First-principles data

1. Mg5In [R32]: r2SCAN volume of the conventional unit cell (hexagonal axes) 404.7 Å³, number of atoms in the cell 18